Computed values

Co₅Ru₃Sn₁₁Te₁₃ in P-1 by r2SCAN -> cell volume V (Z = 2) 1578 Å³
Br₂I₄InK₂Sc in P-1 by LDA -> cell volume V 367.4 Å³, number of atoms in the cell 10
AgRb in Pm-3m by r2SCAN+rVV10 -> unit-cell volume (2 atoms) 72.34 Å³
C₅Ta₄V in I4/m by revTPSS -> cell volume V 213.0 Å³, number of atoms in the cell 20
BaNbP₂ in R-3m by PET-OMat-S (machine-learned potential) -> cell volume V (hexagonal axes, Z = 3) 273.9 Å³
F₆LiTiTl in P312 by PBEsol -> cell volume V 142.1 Å³, number of formula units Z 1, volume per atom 15.79 Å³
Ga₂GeS₅ in Cmcm by PBEsol -> cell volume V (Z = 4) 780.3 Å³, volume per atom 24.38 Å³
Y4SnPS2 in P2/m by r2SCAN -> cell volume V 191.7 Å³, number of atoms in the cell 8
manganite (HMnO₂) by PBEsol (remark: not the ground state) -> unit cell volume 130.5 Å³, number of atoms in the cell 16, volume per atom 8.156 Å³
rock-salt InP by GFN1-xTB (tight binding) -> volume of the conventional unit cell (8 atoms) 160.8 Å³
LuTe in P-6m2 by PBEsol -> volume of the unit cell (2 atoms) 53.17 Å³
O₇SnZn₆ in Imm2 by PBE -> unit cell volume 371.1 Å³, number of atoms in the cell 28
RhSn₂ in I4/mcm by revPBE+D3 -> cell volume V 230.4 Å³, number of atoms in the cell 12, volume per atom 19.20 Å³
Na₂PaPuSe₄ in P2/m by r2SCAN+rVV10 -> unit cell volume 208.6 Å³, number of formula units Z 1
MoO₁₂Re₂Te in P4mm by SevenNet-0 (machine-learned potential) -> cell volume 225.6 Å³, number of atoms in the cell 16
AuCuGa₂La in I-4m2 by vdW-DF3-opt1 -> unit cell volume (Z = 2) 193.8 Å³, volume per atom 19.38 Å³
As₃CdGeIn₂Sb in Cm by HSE06 -> unit-cell volume 453.0 Å³, number of formula units Z 2, volume per atom 28.31 Å³
Au₃Br₆CsK₂ in C2/m by HSE06 -> cell volume V (24 atoms) 1193 Å³
C₈H₈ClNO₂ in P2₁ by r2SCAN+rVV10 -> unit cell volume 390.0 Å³, number of formula units Z 2, volume per atom 9.750 Å³
O₈Ra₃Si₂Sr in C2/c by r2SCAN -> unit cell volume (Z = 4) 945.3 Å³
B₆Co₂₁MnMo in F-43m by PBE -> volume of the unit cell (116 atoms) 1133 Å³, volume per atom 9.770 Å³
LuMn₂Sn₂ in I4/mmm by r2SCAN (remark: not the ground state; doubtful) -> unit cell volume 220.1 Å³, number of atoms in the cell 10
Ge₂NiSrZn in I4mm by BEEF-vdW -> unit cell volume 199.8 Å³, number of formula units Z 2, volume per atom 19.98 Å³
In₄SSe₅ in Pm by PBEsol -> cell volume V 262.2 Å³, number of formula units Z 1